Calculated properties

1. HfTi3N4 (space group P4/mmm, tetragonal): GGA-PBE cell volume 81.91 Å³, number of formula units Z 1